Calculations on PdNi₆Ag₂In₃ (space group P3m1) with GGA-PBEsol yield a unit cell volume of 169.7 Å³, a number of atoms in the cell of 12 and a volume per atom of 14.14 Å³.